Calculated properties

According to r2SCAN meta-GGA, V2CrRh9 [P4/mmm] has an average Bader volume of V of 9.1 Å3, an average Bader volume of Cr of 9.7 Å3 and an average Bader volume of Rh of 14.9 Å3.
According to r2SCAN meta-GGA, NaCrSe2 [R-3m] has an average Bader volume of Na of 9.4 Å3, an average Bader volume of Cr of 10.9 Å3 and an average Bader volume of Se of 31.3 Å3.
At the r2SCAN meta-GGA level, TiMoIr6 [P4/mmm] shows an average Bader volume of Ti of 8.4 Å3, an average Bader volume of Mo of 11.4 Å3 and an average Bader volume of Ir of 15.8 Å3.
According to r2SCAN meta-GGA, RbLiLa2O4 [Cmcm] has an average Bader volume of Rb of 26.1 Å3, an average Bader volume of Li of 3.1 Å3, an average Bader volume of La of 19.5 Å3 and an average Bader volume of O of 17.4 Å3.
According to r2SCAN meta-GGA, SrCuScSe3 [Cmcm] has an average Bader volume of Sr of 19.0 Å3, an average Bader volume of Cu of 13.7 Å3, an average Bader volume of Sc of 10.8 Å3 and an average Bader volume of Se of 30.9 Å3.
According to r²SCAN+rVV10, NaGdTe4 [P4/nbm] has an average Bader volume of Na of 10.1 Å3, an average Bader volume of Gd of 18.5 Å3 and an average Bader volume of Te of 38.9 Å3.
According to r2SCAN meta-GGA, Ti2Mn2RhIrSi2 [P-4m2] has an average Bader volume of Ti of 8.5 Å3, an average Bader volume of Mn of 11.6 Å3, an average Bader volume of Rh of 17.1 Å3, an average Bader volume of Ir of 19.6 Å3 and an average Bader volume of Si of 12.0 Å3.
At the r2SCAN meta-GGA level, TaNi6Zn [P4/mmm] shows an average Bader volume of Ta of 12.2 Å3, an average Bader volume of Ni of 11.5 Å3 and an average Bader volume of Zn of 10.6 Å3.